DFT results

Na2EuIO6 (space group P21/c) was studied in r2SCAN, where its CBM effective mass equals 12.00 mₑ. Te-In-Ge glass (14 at.% In and 11 at.% Ge, balance Te) was studied in r2SCAN with HSE06's shift (remark: a learned potential made the glass), where its RI at 1550 nm equals 4.513. Np2ZrS6 (neptunium zirconium sulfide) (space group C2/m) was studied in r2SCAN+rVV10, where its E_above_hull equals 88 meV/atom, its cohesive energy of the solid equals 5.58 eV/atom, its density ρ equals 5.88 g cm⁻³ and its heat of formation with spin-orbit effects included equals -1.765 eV/atom. CuNi2Te3 (copper nickel telluride) (space group P21/m) was studied in r2SCAN+rVV10, where its minimum nickel–tellurium bond distance d_min equals 2.41 angstrom and its minimum copper–tellurium bond distance d_min equals 2.52 angstrom. CdTi5 (space group P-6m2) (at 10 GPa) was studied in LAK, where its calculated E_g equals 0.00 eV. Within r2SCAN, PbRu(PO4)2 (space group C2/m) is found to have a conduction-band effective mass along the [101] axis of 4.7 mₑ, a m_e* (5° from [10−1]) of 5.5 mₑ and an effective mass of electrons along the crystallographic b axis of 11 mₑ. Within r2SCAN+rVV10, the Ce-Pb-Bi compound Ce2Pb3Bi3 (space group Pmmm) is found to have a plasma frequency of 4.16 eV, a root mean square (RMS) electron velocity on the Fermi surface of 5.23 ×10⁵ m/s, a bulk resistivity × electron mean free path of 17.0 ×10⁻¹⁶ Ω m², a plasma frequency along the direction where it is lowest of 3.77 eV, a largest principal plasma frequency of 4.40 eV and a resistivity × MFP along the best axis of 15.7 ×10⁻¹⁶ Ω m². Sr8ON4 (space group F-43m) was studied in r2SCAN+rVV10, where its calculated E_g equals 0.54 eV.